Computed values

At the PBEsol+DMFT level, indium vanadium nickel selenide (InV4NiSe8) [F-43m] shows an electronic specific-heat coefficient γ of 93.48 mJ/(mol K²).